Simulation summary

Formula; Space group; System; Theory; Remark; Result
HZO (HfZrO4); Pc; Sc_Hf–Si_Hf complex, an ordered alloy; PBE0; -; "binding energy (positive if they attract) (Sc_Hf(-1) + Si_Hf(+1) → Sc_Hf–Si_Hf(0)) 0.31 eV; binding energy (positive if they attract) (Sc_Hf(-1) + Si_Hf(0) → Sc_Hf–Si_Hf(-1)) 0.10 eV"
HfO2; Pca21; Y on Hf's site next to a vacancy of O; HSE06; -; "binding energy (positive if they attract) (Y_Hf(0) + v_O(+2) → Y_Hf–v_O(+2)) 0.51 eV; binding energy (positive if they attract) (Y_Hf(-1) + v_O(+2) → Y_Hf–v_O(+1)) 0.74 eV; binding energy (positive if they attract) (Y_Hf(-1) + v_O(+1) → Y_Hf–v_O(0)) 0.59 eV; binding energy (positive if they attract) (Y_Hf(-1) + v_O(0) → Y_Hf–v_O(-1)) 0.04 eV; binding energy (positive if they attract) (Y_Hf(-1) + v_O(-2) → Y_Hf–v_O(-3)) -0.06 eV"
β-Ga2O3; C2/m; Li on Ga's site next to interstitial Li; HSE06; the host may rearrange around Li_Ga–Li_i(+2); binding energy (positive if they attract) (Li_Ga(+1) + Li_i(+1) → Li_Ga–Li_i(+2)) 0.42 eV
rutile GeO2; P42/mnm; Ga on Ge's site next to a vacancy of O; HSE06; -; "binding energy (positive if they attract) (Fermi level at the valence band's top) 0.84 eV; binding energy (positive if they attract) (Fermi level at mid-gap) 1.08 eV; binding energy (positive if they attract) (Fermi level at the conduction band's bottom) 0.35 eV; binding energy (positive if they attract) (between neutral defects) 2.92 eV"